DFT results

At the PBEsol level, Pb$_{3}$SSe$_{2}$ (Immm) shows a volume of the unit cell of 330.1 Å³ and a number of formula units Z of 2.